Ba₂O₅Ru (space group P4/mmm) / r2SCAN / barium electric field gradient (Vzz) 10.1 ×10²¹ V/m² / asymmetry parameter of the electric field gradient at Ba 0.29 / size of the Ba NMR quadrupolar coupling CQ 57.9 MHz / maximum barium nuclear quadrupole resonance (NQR) frequency 29.3 MHz / ruthenium electric field gradient (Vzz) -1.16 ×10²¹ V/m² / asymmetry parameter of the electric field gradient at Ru 0.00
Cl₆CrCs₂Rb (space group Fm3̄m) / r²SCAN+U+rVV10 / cesium electric field gradient (Vzz) 0.00 ×10²¹ V/m² / rubidium electric field gradient (Vzz) 0.00 ×10²¹ V/m² / chromium electric field gradient (Vzz) 0.00 ×10²¹ V/m² / chlorine electric field gradient (Vzz) 10.9 ×10²¹ V/m² / asymmetry parameter of the electric field gradient at Cl 0.00 / size of the Cl NMR quadrupolar coupling CQ 21.5 MHz
Mg2RhAg2 (space group Cmmm) / r2SCAN / magnesium electric field gradient (Vzz) 0.72 ×10²¹ V/m² / asymmetry parameter of the electric field gradient at Mg 0.00 / size of the Mg NMR quadrupolar coupling CQ 3.48 MHz / maximum magnesium nuclear quadrupole resonance (NQR) frequency 1.04 MHz / rhodium electric field gradient (Vzz) 4.62 ×10²¹ V/m² / asymmetry parameter of the electric field gradient at Rh 0.50
Al₂GaRhSc₃Sn₂ (space group Amm2) / r2SCAN / aluminum electric field gradient (Vzz) -2.80 ×10²¹ V/m² / asymmetry parameter of the electric field gradient at Al 0.28 / size of the Al NMR quadrupolar coupling CQ 9.94 MHz / maximum aluminum nuclear quadrupole resonance (NQR) frequency 2.94 MHz / tin electric field gradient (Vzz) -11.0 ×10²¹ V/m² / asymmetry parameter of the electric field gradient at Sn 0.44
La₂LiO₆V (space group P1̄) / r2SCAN / lithium electric field gradient (Vzz) 0.151 ×10²¹ V/m² / asymmetry parameter of the electric field gradient at Li 0.62 / size of the Li NMR quadrupolar coupling CQ 0.146 MHz / maximum lithium nuclear quadrupole resonance (NQR) frequency 0.078 MHz / vanadium electric field gradient (Vzz) 4.13 ×10²¹ V/m² / asymmetry parameter of the electric field gradient at V 0.39
Ta2Se (space group P4/nmm) / r²SCAN+rVV10 / selenium electric field gradient (Vzz) 6.57 ×10²¹ V/m² / asymmetry parameter of the electric field gradient at Se 0.00
AgBa₂Te (space group Cmcm) / r²SCAN+rVV10 / silver electric field gradient (Vzz) 5.42 ×10²¹ V/m² / asymmetry parameter of the electric field gradient at Ag 0.78 / tellurium electric field gradient (Vzz) 0.66 ×10²¹ V/m² / asymmetry parameter of the electric field gradient at Te 0.41
Bi₂NiO₈Te (space group Cmmm) / r²SCAN+U / bismuth electric field gradient (Vzz) -13.1 ×10²¹ V/m² / asymmetry parameter of the electric field gradient at Bi 0.41 / size of the Bi NMR quadrupolar coupling CQ 134 MHz / maximum bismuth nuclear quadrupole resonance (NQR) frequency 22.0 MHz / nickel electric field gradient (Vzz) -10.1 ×10²¹ V/m² / asymmetry parameter of the electric field gradient at Ni 0.23
MoPd₇ (space group I4/mmm) / r2SCAN / molybdenum electric field gradient (Vzz) -0.54 ×10²¹ V/m² / asymmetry parameter of the electric field gradient at Mo 0.17 / size of the Mo NMR quadrupolar coupling CQ 0.286 MHz / maximum molybdenum nuclear quadrupole resonance (NQR) frequency 0.085 MHz
Ga₆Rh (space group C2/c) / r2SCAN / rhodium electric field gradient (Vzz) -2.14 ×10²¹ V/m² / asymmetry parameter of the electric field gradient at Rh 0.79
Br₆KNa₂Sb (space group R3) / r²SCAN+rVV10 / potassium electric field gradient (Vzz) 0.54 ×10²¹ V/m² / asymmetry parameter of the electric field gradient at K 0.00 / size of the K NMR quadrupolar coupling CQ 0.789 MHz / maximum potassium nuclear quadrupole resonance (NQR) frequency 0.394 MHz / antimony electric field gradient (Vzz) -1.32 ×10²¹ V/m² / asymmetry parameter of the electric field gradient at Sb 0.00
B₂MnMo (space group Amm2) / r2SCAN / molybdenum electric field gradient (Vzz) 3.78 ×10²¹ V/m² / asymmetry parameter of the electric field gradient at Mo 0.27 / size of the Mo NMR quadrupolar coupling CQ 2.01 MHz / maximum molybdenum nuclear quadrupole resonance (NQR) frequency 0.595 MHz / manganese electric field gradient (Vzz) -1.63 ×10²¹ V/m² / asymmetry parameter of the electric field gradient at Mn 0.09
F₆MnNb (space group P1̄) / r²SCAN+U / manganese electric field gradient (Vzz) 1.81 ×10²¹ V/m² / asymmetry parameter of the electric field gradient at Mn 0.33 / size of the Mn NMR quadrupolar coupling CQ 14.4 MHz / maximum manganese nuclear quadrupole resonance (NQR) frequency 4.23 MHz / niobium electric field gradient (Vzz) -11.6 ×10²¹ V/m² / asymmetry parameter of the electric field gradient at Nb 0.91
Pd₃Sc₂Si₂ (space group Pbam) / r2SCAN / scandium electric field gradient (Vzz) 1.75 ×10²¹ V/m² / asymmetry parameter of the electric field gradient at Sc 0.77 / size of the Sc NMR quadrupolar coupling CQ 9.29 MHz / maximum scandium nuclear quadrupole resonance (NQR) frequency 1.86 MHz / silicon electric field gradient (Vzz) -2.22 ×10²¹ V/m² / asymmetry parameter of the electric field gradient at Si 0.84
AsGePd₂ (space group Pmc2₁) / r2SCAN / germanium electric field gradient (Vzz) -6.99 ×10²¹ V/m² / asymmetry parameter of the electric field gradient at Ge 0.92 / size of the Ge NMR quadrupolar coupling CQ 33.2 MHz / maximum germanium nuclear quadrupole resonance (NQR) frequency 5.13 MHz / arsenic electric field gradient (Vzz) 6.54 ×10²¹ V/m² / asymmetry parameter of the electric field gradient at As 0.93
AuCuO₂ (space group I4₁22) / r2SCAN / copper electric field gradient (Vzz) 3.13 ×10²¹ V/m² / asymmetry parameter of the electric field gradient at Cu 0.21 / size of the Cu NMR quadrupolar coupling CQ 16.7 MHz / maximum copper nuclear quadrupole resonance (NQR) frequency 8.39 MHz / oxygen electric field gradient (Vzz) -5.23 ×10²¹ V/m² / asymmetry parameter of the electric field gradient at O 0.55
Cu₂SeTe₂ (space group P1̄) / r2SCAN / selenium electric field gradient (Vzz) 28.1 ×10²¹ V/m² / asymmetry parameter of the electric field gradient at Se 0.37
Ag₂LaMg₆ (space group P4/mmm) / r2SCAN / lanthanum electric field gradient (Vzz) 5.30 ×10²¹ V/m² / asymmetry parameter of the electric field gradient at La 0.00 / size of the La NMR quadrupolar coupling CQ 26.4 MHz / maximum lanthanum nuclear quadrupole resonance (NQR) frequency 5.66 MHz / silver electric field gradient (Vzz) -3.01 ×10²¹ V/m² / asymmetry parameter of the electric field gradient at Ag 0.00
Li₂RbSe₄Ta (space group Ama2) / r²SCAN+rVV10 / rubidium electric field gradient (Vzz) -1.90 ×10²¹ V/m² / asymmetry parameter of the electric field gradient at Rb 0.99 / size of the Rb NMR quadrupolar coupling CQ 6.12 MHz / maximum rubidium nuclear quadrupole resonance (NQR) frequency 3.52 MHz / tantalum electric field gradient (Vzz) -7.35 ×10²¹ V/m² / asymmetry parameter of the electric field gradient at Ta 0.58
CuRh (space group Pmmn) / r2SCAN / rhodium electric field gradient (Vzz) -4.80 ×10²¹ V/m² / asymmetry parameter of the electric field gradient at Rh 0.44 / copper electric field gradient (Vzz) -1.22 ×10²¹ V/m² / asymmetry parameter of the electric field gradient at Cu 0.62 / size of the Cu NMR quadrupolar coupling CQ 6.50 MHz / maximum copper nuclear quadrupole resonance (NQR) frequency 3.45 MHz
LaTh3N4 (space group Cmmm) / r2SCAN / lanthanum electric field gradient (Vzz) 3.14 ×10²¹ V/m² / asymmetry parameter of the electric field gradient at La 0.93 / size of the La NMR quadrupolar coupling CQ 15.7 MHz / maximum lanthanum nuclear quadrupole resonance (NQR) frequency 3.04 MHz
HfMoO₄ (space group I4₁/amd) / r²SCAN+U / hafnium electric field gradient (Vzz) 2.68 ×10²¹ V/m² / asymmetry parameter of the electric field gradient at Hf 0.00 / size of the Hf NMR quadrupolar coupling CQ 219 MHz / maximum hafnium nuclear quadrupole resonance (NQR) frequency 46.9 MHz / molybdenum electric field gradient (Vzz) -1.49 ×10²¹ V/m² / asymmetry parameter of the electric field gradient at Mo 0.00
Ca₅H₂O₆ (space group P3̄m1) / r²SCAN+rVV10 / hydrogen electric field gradient (Vzz) 4.65 ×10²¹ V/m² / asymmetry parameter of the electric field gradient at H 0.00 / size of the H NMR quadrupolar coupling CQ 0.321 MHz / maximum hydrogen nuclear quadrupole resonance (NQR) frequency 0.241 MHz
B₅MgO₁₀Y (space group P2₁/c) / r2SCAN / yttrium electric field gradient (Vzz) -11.5 ×10²¹ V/m² / asymmetry parameter of the electric field gradient at Y 0.51 / magnesium electric field gradient (Vzz) 1.64 ×10²¹ V/m² / asymmetry parameter of the electric field gradient at Mg 0.37 / size of the Mg NMR quadrupolar coupling CQ 7.91 MHz / maximum magnesium nuclear quadrupole resonance (NQR) frequency 2.32 MHz
NiRhSb₂Sr (space group P4/nmm) / r2SCAN / strontium electric field gradient (Vzz) 1.70 ×10²¹ V/m² / asymmetry parameter of the electric field gradient at Sr 0.00 / size of the Sr NMR quadrupolar coupling CQ 12.6 MHz / maximum strontium nuclear quadrupole resonance (NQR) frequency 2.09 MHz / nickel electric field gradient (Vzz) -0.54 ×10²¹ V/m² / asymmetry parameter of the electric field gradient at Ni 0.00
GeIrNi₁₄ (space group Amm2) / r2SCAN / germanium electric field gradient (Vzz) -5.61 ×10²¹ V/m² / asymmetry parameter of the electric field gradient at Ge 0.12 / size of the Ge NMR quadrupolar coupling CQ 26.6 MHz / maximum germanium nuclear quadrupole resonance (NQR) frequency 4.42 MHz
La3SbS2 (space group Immm) / r²SCAN+rVV10 / antimony electric field gradient (Vzz) 1.31 ×10²¹ V/m² / asymmetry parameter of the electric field gradient at Sb 0.28 / size of the Sb NMR quadrupolar coupling CQ 17.2 MHz / maximum antimony nuclear quadrupole resonance (NQR) frequency 5.07 MHz / sulfur electric field gradient (Vzz) 1.08 ×10²¹ V/m² / asymmetry parameter of the electric field gradient at S 0.51
Ge₂Si₂Zr₅ (space group Cmce) / r2SCAN / germanium electric field gradient (Vzz) 7.38 ×10²¹ V/m² / asymmetry parameter of the electric field gradient at Ge 0.30 / size of the Ge NMR quadrupolar coupling CQ 35.0 MHz / maximum germanium nuclear quadrupole resonance (NQR) frequency 5.79 MHz / silicon electric field gradient (Vzz) 2.48 ×10²¹ V/m² / asymmetry parameter of the electric field gradient at Si 0.15
tin(IV) sulfite (Sn(SO₃)₂) (space group P2₁/c) / r2SCAN / tin electric field gradient (Vzz) 2.60 ×10²¹ V/m² / asymmetry parameter of the electric field gradient at Sn 0.84 / sulfur electric field gradient (Vzz) -22.2 ×10²¹ V/m² / asymmetry parameter of the electric field gradient at S 0.08 / size of the S NMR quadrupolar coupling CQ 37.3 MHz / maximum sulfur nuclear quadrupole resonance (NQR) frequency 18.7 MHz
CaAgP (space group P4/nmm) / r2SCAN / calcium electric field gradient (Vzz) 0.97 ×10²¹ V/m² / asymmetry parameter of the electric field gradient at Ca 0.00 / size of the Ca NMR quadrupolar coupling CQ 0.958 MHz / maximum calcium nuclear quadrupole resonance (NQR) frequency 0.205 MHz / silver electric field gradient (Vzz) -1.33 ×10²¹ V/m² / asymmetry parameter of the electric field gradient at Ag 0.00
Br₆SrTiTl (space group Cc) / r²SCAN+U+rVV10 / thallium electric field gradient (Vzz) 8.30 ×10²¹ V/m² / asymmetry parameter of the electric field gradient at Tl 0.15 / strontium electric field gradient (Vzz) 2.90 ×10²¹ V/m² / asymmetry parameter of the electric field gradient at Sr 0.14 / size of the Sr NMR quadrupolar coupling CQ 21.4 MHz / maximum strontium nuclear quadrupole resonance (NQR) frequency 3.56 MHz
Br₂I₂Ta (space group Immm) / r²SCAN+rVV10 / tantalum electric field gradient (Vzz) -7.31 ×10²¹ V/m² / asymmetry parameter of the electric field gradient at Ta 0.97 / size of the Ta NMR quadrupolar coupling CQ 560 MHz / maximum tantalum nuclear quadrupole resonance (NQR) frequency 108 MHz / bromine electric field gradient (Vzz) 13.9 ×10²¹ V/m² / asymmetry parameter of the electric field gradient at Br 0.23